Simulation summary

## BaIrPdGa2 (P4/nmm)
r²SCAN results
number of electrons in occupied 5p states per Ba atom: 5.9
centre of gravity of the occupied Ba 5p states with respect to the Fermi energy: -13.22 eV
number of electrons in occupied 5d states per Ir atom: 8.3
centre of gravity of the occupied Ir 5d states with respect to the Fermi energy: -2.32 eV
number of electrons in occupied 4d states per Pd atom: 9.4
centre of gravity of the occupied Pd 4d states with respect to the Fermi energy: -3.25 eV

## Ac2 N2 Pt1 (I4/mmm)
r²SCAN results
number of electrons in occupied 5d states per Pt atom: 8.7
mean energy of the filled platinum 5d states measured from the valence band edge: -2.78 eV
number of electrons in occupied 6d states per Ac atom: 1.5
mean energy of the filled actinium 6d states measured from the valence band edge: -2.54 eV
number of electrons in occupied 5f states per Ac atom: 0.4
mean energy of the filled actinium 5f states measured from the valence band edge: -2.27 eV

## C18H22CuN4O8 (P-1)
r2SCAN+rVV10 results
number of electrons in occupied 2p states per N atom: 3.3
mean energy of the filled nitrogen 2p states measured from the valence band edge: -6.21 eV
number of electrons in occupied 1s states per H atom: 0.6
mean energy of the filled hydrogen 1s states measured from the valence band edge: -5.86 eV
number of electrons in occupied 3d states per Cu atom: 9.3
mean energy of the filled copper 3d states measured from the valence band edge: -2.25 eV

## La3Pd4Al7 (C2/m)
r²SCAN results
number of electrons in occupied 3p states per Al atom: 2.1
centre of gravity of the occupied Al 3p states with respect to the Fermi energy: -2.92 eV

## Co1 Ir1 Si2 Y1 (I-4m2)
r²SCAN results
number of electrons in occupied 3p states per Si atom: 2.9
centre of gravity of the occupied Si 3p states with respect to the Fermi energy: -4.22 eV

## Ag1 Bi1 F2 Se1 (Cmcm)
r²SCAN results
number of electrons in occupied 4p states per Se atom: 4.7
mean energy of the filled selenium 4p states measured from the valence band edge: -1.98 eV
number of electrons in occupied 2p states per F atom: 5.6
mean energy of the filled fluorine 2p states measured from the valence band edge: -3.89 eV

## Mg1 Nd2 O6 Pt1 (P2_1/c)
r²SCAN results
number of electrons in occupied 5d states per Nd atom: 1.2
mean energy of the filled neodymium 5d states measured from the valence band edge: -3.50 eV
number of electrons in occupied 5d states per Pt atom: 7.6
mean energy of the filled platinum 5d states measured from the valence band edge: -3.78 eV
number of electrons in occupied 2p states per O atom: 5.0
mean energy of the filled oxygen 2p states measured from the valence band edge: -3.05 eV

## LaSc2Ag (P4/mmm)
r²SCAN results
number of electrons in occupied 5d states per La atom: 2.7
centre of gravity of the occupied La 5d states with respect to the Fermi energy: -1.02 eV
number of electrons in occupied 4f states per La atom: 0.1
centre of gravity of the occupied La 4f states with respect to the Fermi energy: -0.59 eV
number of electrons in occupied 3d states per Sc atom: 1.7
centre of gravity of the occupied Sc 3d states with respect to the Fermi energy: -1.06 eV

## Ba5 Sn1 Zn2 (I4/mcm)
r²SCAN results
number of electrons in occupied 5p states per Sn atom: 4.4
centre of gravity of the occupied Sn 5p states with respect to the Fermi energy: -1.16 eV

## Mn7SbO8(AsO4) (Imma)
r2SCAN+U results
number of electrons in occupied 4s states per As atom: 0.5
mean energy of the filled arsenic 4s states measured from the valence band edge: -11.03 eV
number of electrons in occupied 4p states per As atom: 1.2
mean energy of the filled arsenic 4p states measured from the valence band edge: -7.35 eV
number of electrons in occupied 2p states per O atom: 5.2
mean energy of the filled oxygen 2p states measured from the valence band edge: -4.47 eV

## Mg3Ag3Zn2 (Immm)
r²SCAN results
number of electrons in occupied 4d states per Ag atom: 9.9
centre of gravity of the occupied Ag 4d states with respect to the Fermi energy: -5.54 eV
number of electrons in occupied 3d states per Zn atom: 10
centre of gravity of the occupied Zn 3d states with respect to the Fermi energy: -7.76 eV

## C28H24CoN18 (P-1)
r2SCAN+rVV10 results
number of electrons in occupied 1s states per H atom: 0.7
mean energy of the filled hydrogen 1s states measured from the valence band edge: -6.95 eV